First-principles data

According to PBE, Al4P2AsSb (R3m) has a unit cell volume (hexagonal axes, 24 atoms) of 567.4 Å³.
According to PBEsol, BiAlRu3Y (P-6m2) has a unit cell volume of 111.0 Å³ and a number of atoms in the cell of 6.
According to PBEsol, GaTlRb2Se6 (Cm) has a unit cell volume of 599.4 Å³ and a number of formula units Z of 2.
At the r2SCAN+rVV10 level, PbCa2Br6 (C2/m) shows a unit cell volume (Z = 2) of 599.0 Å³.
According to PBEsol, CaBiO2I (I4mm) has a unit cell volume of 208.2 Å³ and a number of atoms in the cell of 10.
According to PBEsol, Ga2Au2Se3Te (C2) has a unit cell volume (16 atoms) of 401.3 Å³ and a volume per atom of 25.08 Å³.
According to GFN1-xTB (tight binding), Al5GaP6 (Pm) has a unit cell volume (Z = 1) of 259.2 Å³ and a volume per atom of 21.60 Å³.
At the r²SCAN level, Y2Ni6AlTl3 (C2/m) shows a unit cell volume of 409.2 Å³ and a number of atoms in the cell of 24.
At the MACE-MPA-0 (machine-learned potential) level, Hg5ZnCd2S6Se2 (P1) shows a unit cell volume of 428.9 Å³ and a number of atoms in the cell of 16.
At the vdW-DF-C09 level, ZrSiO4 (I41/amd) shows a unit cell volume of 262.9 Å³ and a number of formula units Z of 4.
According to r²SCAN, PtCaSb (Pnma) has a unit cell volume (Z = 4) of 268.1 Å³.
At the PBE level, 2-MnP4 (P-1) shows a unit cell volume of 146.5 Å³ and a number of formula units Z of 2.